Ni$_3$Te$_2$ (nickel telluride) in R32, no. 155 / DFT-r2SCAN / worst-axis ρ$_{0λ}$ 19.3 ×10⁻¹⁶ Ω m²
Ti$_2$As (titanium arsenide) in Pnma, no. 62 / DFT-r2SCAN / worst-axis ρ$_{0λ}$ 22.1 ×10⁻¹⁶ Ω m²